Computed values

With r2SCAN+rVV10, we obtain for a NbN(10-11) (P-6m2)/TaBO4(100) (I41/amd) stack (remark: this method failed a lab check: work of separation) a work of separation of 2.52 J/m². With r2SCAN+rVV10, we obtain for Fm-3m InTe(111) on F-43m GaP(110) (remark: this method failed a lab check: work of separation) a work of separation of 0.792 J/m². With r2SCAN+rVV10, we obtain for Immm Ti3B4(001) on R-3m Ti8C5(01-15) a work of separation of 3.95 J/m², a shortest distance across of 1.63 Å and a contact potential of -0.0245 eV. Calculations on a CoGa(110) (Pm-3m)/MgF2(110) (P42/mnm) stack with r2SCAN+rVV10 (remark: this method failed a lab check: work of separation) yield a work of separation of 0.44 J/m². Calculations on a ScS(100) (Fm-3m)/NiSi2(110) (Fm-3m) stack with r2SCAN+rVV10 yield a work of separation of 1.63 J/m², a shortest distance across of 2.75 Å and a contact potential of -1.93 eV. Calculations on R-3m Ti8C5(0001) on Cmcm InBr(010) with r2SCAN+rVV10 (remark: this method failed a lab check: work of separation) yield a work of separation of 2.36 J/m². Calculations on a NiSi2(111) (Fm-3m)/BN(0001) (P63/mmc) stack with r2SCAN+rVV10 (remark: this method failed a lab check: work of separation) yield a work of separation of 0.35 J/m². With r2SCAN+rVV10, we obtain for a Te(10-10) (P3121)/BaTiO3(210) (P4mm) stack a work of separation of 0.55 J/m², a shortest distance across of 2.02 Å and an interface dipole of 1.66 eV.